r2SCAN+rVV10 predicts that amorphous Zn0.54In0.46O1.23 (remark: a learned potential made the glass) has a density (d) of 6.273 g/cc, a Young's modulus E of 98.955 GPa, an average cation coordination of 4.793, a mean bond length of 2.076 Å and a per-atom formation energy of -1.648 eV/atom. r2SCAN+rVV10 predicts that AsHgK (P6_3/mmc) has a theoretical density of 6.01 g/cc, an energy relative to the most stable decomposition products of -39 meV atom⁻¹, an energy of cohesion of 2.02 eV/atom and a DOS at the Fermi level of 0.03 per eV per atom. r2SCAN+rVV10 predicts that amorphous Bi0.46Al0.4Te0.14O1.57 (remark: a learned potential made the glass) has a mass per unit volume of 6.43 g/cc. DFT-r2SCAN predicts that C2PtRb2 (P-3m1) has a theoretical density of 4.93 g/cc, an energy relative to the most stable decomposition products of -50 meV atom⁻¹ and an energy of cohesion of 4.64 eV/atom. r2SCAN+U+rVV10 predicts that Br5Mn2PbSeTl (P2_1/m) has a theoretical density of 5.99 g/cc and an energy relative to the most stable decomposition products of 19 meV atom⁻¹. DFT-r2SCAN predicts that GeMoSi (Cmcm) has a theoretical density of 7.67 g/cc, an energy relative to the most stable decomposition products of 58 meV atom⁻¹, an energy of cohesion of 4.98 eV/atom and a DOS at the Fermi level of 0.07 per eV per atom. r2SCAN+rVV10 predicts that amorphous Ge34Se66 (remark: a learned potential made the glass) has a mass per unit volume of 4.19 g/cc. r2SCAN+rVV10 gives amorphous Si0.89Al0.11OxNy (N/(N+O) = 0.85) (remark: a learned potential made the glass) a density (d) of 2.995 g/cc, a Young's modulus E of 228.930 GPa, an average cation coordination of 4.031, a mean bond length of 1.747 Å and a per-atom formation energy of -1.327 eV/atom.